Calculated properties

Hf2Co2Al (Immm)
functional: DFT (r2SCAN)
density of states at the Fermi level with spin-orbit coupling: 0.54 per eV per atom
SOC-corrected cohesive energy: 5.39 eV per atom

TaCrS₄ (P2/m)
functional: hybrid DFT (HSE06)
computed energy gap: 0.22 eV

ZnMg₂N₂ (I4/mmm), Zn-on-Mg antisite (Zn_Mg), in equilibrium with the phases into which the crystal would decompose
functional: r2SCAN with HSE06 band edges
formation energy in the +1 charge state with the Fermi level at the valence band maximum: 0.72 eV

GaZn₂Rh₄Zr (P4/mmm)
functional: DFT (r2SCAN)
atomic volume: 14.3 Å³/atom